Calculated properties

FeNi2PdPt in P21/m
functional: DFT-r2SCAN
absolute value of the spin moment μS at the Fe site (SOC included): 3.26 μ_B
absolute value of the spin moment μS at the Ni site (SOC included): 0.90 μ_B
absolute value of the spin moment μS at the Pd site (SOC included): 0.31 μ_B
absolute value of the spin moment μS at the Pt site (SOC included): 0.35 μ_B
net spin magnetic moment including spin–orbit interaction: 5.44 μB per formula unit

Ga2InAgBa in Imm2, orthorhombic
functional: r2SCAN-L
mean density of states in a window of roughly ±0.2 eV centred on EF: 0.389 states/eV per atom

InScGe in Cmcm, orthorhombic
functional: DFT-HSE06
calculated energy band gap: 0.00 eV

Pt-doped Ni at 600 K
functional: DFT-r2SCAN
free energy of solute segregation to grain boundaries: -0.338 eV
minimum segregation energy: -0.669 eV
volume change per solute atom: 5.93 Å^3

Zn2P2O7 in C2, monoclinic
functional: DFT-r2SCAN
hull distance: 57 meV per atom
atomisation energy per atom: 4.82 eV atom⁻¹
ρ: 3.22 g/cm³
experiment: Zn2P2O7 (α, C2/c): density = 4.13 g/cm³ (single crystal, X-ray density, X-ray diffraction)

V2NiO6 in C2/m, monoclinic
functional: DFT-HSE06
max abs(m) in Ni atomic spheres: 1.71 μ_B

calcite-type MgCO3, copper interstitial
functional: r2SCAN with HSE06 band edges
remark: further charges may be stable
number of unpaired electrons in the +2 charge state: 1
number of unpaired electrons in the +1 charge state: 0.00
number of unpaired electrons in the 0 charge state: 1
number of unpaired electrons in the -1 charge state: 0.00

Au3In0.25Sc0.75 in Pmmn, orthorhombic, substitutionally disordered alloy
functional: DFT-r2SCAN
average Au–In bond length: 2.97 Å
average Au–Sc bond length: 2.94 Å

Al2In4P3Sb3 in P3m1, trigonal
functional: DFT-PBEsol
lowest optical-branch frequency at the BZ center (negative for an imaginary mode): 26.13 cm-1

amorphous Si66Y34 oxynitride with 58% N
functional: DFT-r2SCAN
remark: a learned potential made the glass
DC dielectric constant: 12.195

Ca2Al2Hf2O9 in Pbcn, O vacancy, site 8d at 0.01 0.23 0.93
functional: r2SCAN with HSE06 band edges
remark: further charges may be stable
zero-phonon transition energy for hole capture by the q = 0 defect: 3.78 eV
Franck–Condon relaxation energy on hole trapping by the 0 charge state: 1.23 eV
average phonon energy for hole capture in charge state 0: 64 meV
lower bound on the Huang–Rhys factor S for hole capture in charge state 0: 19.4
classical barrier for nonradiative hole capture in charge state 0: 1.32 eV
free-to-bound emission peak (radiative hole capture, initial q = 0): 2.55 eV

triclinic Nb2Se9(010) on top of hexagonal MoS2(0001)
functional: r2SCAN+rVV10
interfacial work of separation: 0.229 J m⁻²
shortest interatomic distance across the interface: 3.27 Å
interfacial dipole energy: -0.0738 eV

CsZr2As3O12 in R-3c, rhombohedral
functional: r2SCAN with spin–orbit coupling
spin splitting ΔEVB: 0.00 meV
valence-band spin-splitting strength αv: 0.00 eV Å
conduction-band spin splitting Δc: 0.00 meV
spin-splitting parameter α of the conduction band: 0.00 eV Å

CrSc6S8 in I4/mmm, tetragonal
functional: DFT-r2SCAN
mean atomic volume: 18.6 A^3/atom

LiNbO3-type PbZnO3 in R3c
functional: HSE06 with spin–orbit coupling
Seebeck coefficient at zero doping and T = 900 K: -568 μV K⁻¹

Mo3ZrCs2O12 in C2/c, monoclinic
functional: r2SCAN shifted to the HSE06 gap
long-wavelength limit of the optical refractive index n∞: 1.84
high-frequency dielectric constant: 3.40
refractive index n (λ = 589 nm): 1.89
birefringence in the long-wavelength limit: 0.055
birefringence Δn at 589 nm: 0.059
Vd: 29

fcc Ag(111) on tetragonal ZnCN2(110)
functional: r2SCAN+rVV10 with HSE06 band edges
remark: this method failed a lab check: a barrier's change between two metals on one substrate
n-SBH: 2.82 eV
p-SBH: 2.10 eV

NbP4O12 in C2/c
functional: DFT-r2SCAN
NN P–O separation: 1.44 Å
NN Nb–O separation: 1.98 Å

Mo8Co3N12 in P-31m, trigonal
functional: DFT-r2SCAN
mean atomic volume: 9.9 A^3/atom

AlLa3O6 in Cmc21, orthorhombic
functional: r2SCAN, quasi-harmonic to first order
r2SCAN-calculated average linear thermal expansivity at T = 300 K: 9.2 10⁻⁶/K
average linear thermal expansion coefficient from 300 to 1000 K calculated with r2SCAN: 10.2 10⁻⁶/K
r2SCAN Grüneisen parameter γ at 300 K: 1.56
(∂P/∂T)_V at 300 K (r2SCAN): 3.33 MPa/K

Mo3Cs2O10 in C2/c, monoclinic
functional: DFT-HSE06
calculated energy band gap: 5.08 eV

fcc Pd(111) on hexagonal Na3As(0001)
functional: r2SCAN+rVV10 with HSE06 band edges
remark: this method failed a lab check: a barrier's change between two metals on one substrate
n-SBH: -0.27 eV
p-SBH: 0.98 eV

Sc4N3 in Pm-3m, cubic
functional: DFT-r2SCAN
ρ: 4.04 g/cm³
E_hull (compound itself excluded from the hull): 89 meV per atom
atomisation energy per atom: 6.15 eV atom⁻¹
total density of states (TDOS) at EF: 0.49 per eV per atom

TiReN3 in Cmcm
functional: DFT-r2SCAN
magnetic moment: 0.00 μB per atom